Simulation summary

crystal, symmetry, theory, result, lab value
hexagonal Rb3Bi, P63/mmc, r²SCAN+rVV10 shifted to the HSE06 gap, "n∞ 2.86; high-frequency dielectric constant ε∞ 8.16; index of refraction at 589 nm 2.22; long-wavelength Δn 0.295; birefringence Δn at 589 nm 0.209; E_onset (direct absorption, α = 1/μm) 0.52 eV", -
K2Po, Fm-3m, r²SCAN shifted to the HSE06 gap+SOC, "n∞ 2.03; high-frequency dielectric constant ε∞ 4.11; index of refraction at 589 nm 2.32; E_onset (direct absorption, α = 1/μm) 1.84 eV; theoretical absorption edge offset above Eg 0.06 eV; E_onset (direct absorption, α = 10/μm) 2.89 eV", -
K₃Co(CN)₆, P2₁/c, r²SCAN shifted to the HSE06 gap, n∞ 1.59; high-frequency dielectric constant ε∞ 2.54; index of refraction at 589 nm 1.61; long-wavelength Δn 0.013; birefringence Δn at 589 nm 0.013; Abbe number (νd) 51, -
Cs₃Pr₂ScSe₆, C2/m, r²SCAN+rVV10 shifted to the HSE06 gap, "n∞ 2.33; high-frequency dielectric constant ε∞ 5.43; index of refraction at 589 nm 2.51; long-wavelength Δn 0.102; birefringence Δn at 589 nm 0.154; E_onset (direct absorption, α = 1/μm) 3.05 eV", -
CsAgTiO₃, C2/c, r²SCAN shifted to the HSE06 gap, n∞ 1.94; high-frequency dielectric constant ε∞ 3.76; index of refraction at 589 nm 1.99; long-wavelength Δn 0.026; birefringence Δn at 589 nm 0.023; Abbe number (νd) 26, -
Ti3O5(SeO3), P1, r²SCAN shifted to the HSE06 gap, n∞ 2.13; high-frequency dielectric constant ε∞ 4.53; index of refraction at 589 nm 2.20; long-wavelength Δn 0.184; birefringence Δn at 589 nm 0.207; Abbe number (νd) 21, -
Ba2MgSe3, Pnma, r²SCAN+rVV10 shifted to the HSE06 gap, n∞ 2.24; high-frequency dielectric constant ε∞ 5.03; index of refraction at 589 nm 2.36; long-wavelength Δn 0.003; birefringence Δn at 589 nm 0.001; Abbe number (νd) 15, -
Fr₂AgBr₅, I4mm, r²SCAN+rVV10 shifted to the HSE06 gap, "n∞ 2.80; high-frequency dielectric constant ε∞ 7.87; index of refraction at 589 nm 1.21; long-wavelength Δn 1.031; birefringence Δn at 589 nm 0.118; E_onset (direct absorption, α = 1/μm) 1.12 eV", -
RbLiSnS₂, C2/m, r²SCAN+rVV10 shifted to the HSE06 gap, "n∞ 2.25; high-frequency dielectric constant ε∞ 5.05; index of refraction at 589 nm 2.43; long-wavelength Δn 0.265; birefringence Δn at 589 nm 0.366; E_onset (direct absorption, α = 1/μm) 2.60 eV", -
LiBa₄W₂N₇, P2/c, r²SCAN shifted to the HSE06 gap, n∞ 2.36; high-frequency dielectric constant ε∞ 5.59; index of refraction at 589 nm 2.50; long-wavelength Δn 0.079; birefringence Δn at 589 nm 0.088; Abbe number (νd) 13, -
Cs₂PdF₅, P4/mmm, r²SCAN shifted to the HSE06 gap, "n∞ 1.77; high-frequency dielectric constant ε∞ 3.12; index of refraction at 589 nm 1.96; long-wavelength Δn 0.564; birefringence Δn at 589 nm 0.978; E_onset (direct absorption, α = 1/μm) 3.01 eV", -
C6H5F3N2OS, Pnma, r²SCAN+rVV10 shifted to the HSE06 gap, n∞ 1.75; high-frequency dielectric constant ε∞ 3.06; index of refraction at 589 nm 1.80; long-wavelength Δn 0.368; birefringence Δn at 589 nm 0.425; Abbe number (νd) 18, -
RbIn2TaBr8, P2/m, r²SCAN+rVV10 shifted to the HSE06 gap, "n∞ 2.67; high-frequency dielectric constant ε∞ 7.12; index of refraction at 589 nm 1.42; long-wavelength Δn 1.098; birefringence Δn at 589 nm 1.388; E_onset (direct absorption, α = 1/μm) 1.07 eV", -
BiScO₄, Cmmm, r²SCAN shifted to the HSE06 gap, "n∞ 2.20; high-frequency dielectric constant ε∞ 4.84; index of refraction at 589 nm 2.35; long-wavelength Δn 0.179; birefringence Δn at 589 nm 0.214; E_onset (direct absorption, α = 1/μm) 2.39 eV", -
Na2H2P2O6·6H2O, C2/c, r²SCAN+rVV10 shifted to the HSE06 gap, n∞ 1.52; high-frequency dielectric constant ε∞ 2.31; index of refraction at 589 nm 1.53; long-wavelength Δn 0.016; birefringence Δn at 589 nm 0.016; Abbe number (νd) 69, "Na2H2P2O6(H2O)6 (phase not stated): refractive index 1.5041 (single crystal, at 589 nm, greatest principal value)"
Na₈As₂Te, Immm, r²SCAN+rVV10 shifted to the HSE06 gap, "n∞ 2.57; high-frequency dielectric constant ε∞ 6.62; index of refraction at 589 nm 2.93; long-wavelength Δn 0.088; birefringence Δn at 589 nm 0.167; E_onset (direct absorption, α = 1/μm) 1.24 eV", -
OsSbSe, P2₁/c, r²SCAN shifted to the HSE06 gap, "n∞ 3.85; high-frequency dielectric constant ε∞ 14.8; index of refraction at 589 nm 5.07; long-wavelength Δn 0.199; birefringence Δn at 589 nm 0.937; E_onset (direct absorption, α = 1/μm) 1.93 eV", -
KPb₂InCl₆, R3, r²SCAN+rVV10 shifted to the HSE06 gap, n∞ 1.99; high-frequency dielectric constant ε∞ 3.98; index of refraction at 589 nm 2.08; long-wavelength Δn 0.006; birefringence Δn at 589 nm 0.009; Abbe number (νd) 16, -
AgMgPt₂O₆, Cmmm, r²SCAN shifted to the HSE06 gap, "n∞ 2.70; high-frequency dielectric constant ε∞ 7.28; index of refraction at 589 nm 2.82; long-wavelength Δn 0.038; birefringence Δn at 589 nm 0.198; E_onset (direct absorption, α = 1/μm) 1.81 eV", -
C₂H₆O₂S, Cmcm, r²SCAN+rVV10 shifted to the HSE06 gap, n∞ 1.59; high-frequency dielectric constant ε∞ 2.54; index of refraction at 589 nm 1.61; long-wavelength Δn 0.038; birefringence Δn at 589 nm 0.039; Abbe number (νd) 70, -
Ca₃CeNp₂N₆, C2/m, r²SCAN shifted to the HSE06 gap, "n∞ 2.95; high-frequency dielectric constant ε∞ 8.69; index of refraction at 589 nm 2.66; long-wavelength Δn 0.458; birefringence Δn at 589 nm 0.256; E_onset (direct absorption, α = 1/μm) 1.36 eV", -
C₂H₅LiO₂, Pbca, r²SCAN+rVV10 shifted to the HSE06 gap, n∞ 1.55; high-frequency dielectric constant ε∞ 2.42; index of refraction at 589 nm 1.57; long-wavelength Δn 0.019; birefringence Δn at 589 nm 0.020; Abbe number (νd) 67, -
Mg₃FeAl₈Si₁₀O₃₆, C2, r²SCAN+U shifted to the HSE06 gap, n∞ 1.52; high-frequency dielectric constant ε∞ 2.32; index of refraction at 589 nm 1.53; long-wavelength Δn 0.013; birefringence Δn at 589 nm 0.013; Abbe number (νd) 73, -
CsLi₂BiI₆, R-3, r²SCAN shifted to the HSE06 gap+SOC, "n∞ 2.12; high-frequency dielectric constant ε∞ 4.49; index of refraction at 589 nm 2.38; long-wavelength Δn 0.080; birefringence Δn at 589 nm 0.155; E_onset (direct absorption, α = 1/μm) 2.62 eV", -
Ag₂MoI₄O₁₄, C2/c, r²SCAN shifted to the HSE06 gap, n∞ 2.16; high-frequency dielectric constant ε∞ 4.68; index of refraction at 589 nm 2.25; long-wavelength Δn 0.096; birefringence Δn at 589 nm 0.109; Abbe number (νd) 17, -
LiLaTh₂N₄, Cmcm, r²SCAN shifted to the HSE06 gap+SOC, "n∞ 2.65; high-frequency dielectric constant ε∞ 7.03; index of refraction at 589 nm 2.89; long-wavelength Δn 0.179; birefringence Δn at 589 nm 0.314; E_onset (direct absorption, α = 1/μm) 2.12 eV", -
YMnF7, P21/c, r²SCAN+U shifted to the HSE06 gap, n∞ 1.61; high-frequency dielectric constant ε∞ 2.58; index of refraction at 589 nm 1.63; long-wavelength Δn 0.017; birefringence Δn at 589 nm 0.018; Abbe number (νd) 38, -
TlCaI3, Cmcm, r²SCAN+rVV10 shifted to the HSE06 gap, n∞ 2.14; high-frequency dielectric constant ε∞ 4.57; index of refraction at 589 nm 2.23; long-wavelength Δn 0.023; birefringence Δn at 589 nm 0.026; Abbe number (νd) 17, -
Pb₄Hf₂Sb₂O₁₃, Imm2, r²SCAN shifted to the HSE06 gap, "n∞ 2.19; high-frequency dielectric constant ε∞ 4.81; index of refraction at 589 nm 2.27; long-wavelength Δn 0.002; birefringence Δn at 589 nm 0.004; E_onset (direct absorption, α = 1/μm) 3.53 eV", -
Y₂Te₂S, Ibam, r²SCAN+rVV10 shifted to the HSE06 gap, "n∞ 2.83; high-frequency dielectric constant ε∞ 8.01; index of refraction at 589 nm 3.18; long-wavelength Δn 0.167; birefringence Δn at 589 nm 0.244; E_onset (direct absorption, α = 1/μm) 1.89 eV", -
K₃RuCl₂F₆, P-3m1, r²SCAN shifted to the HSE06 gap, "n∞ 1.68; high-frequency dielectric constant ε∞ 2.83; index of refraction at 589 nm 2.22; long-wavelength Δn 0.060; birefringence Δn at 589 nm 0.709; E_onset (direct absorption, α = 1/μm) 2.10 eV", -
C₆H₁₈N₂O₁₀Te₂V₂, P2₁/c, r²SCAN+U+rVV10 shifted to the HSE06 gap, n∞ 1.87; high-frequency dielectric constant ε∞ 3.51; index of refraction at 589 nm 1.92; long-wavelength Δn 0.090; birefringence Δn at 589 nm 0.108; Abbe number (νd) 25, -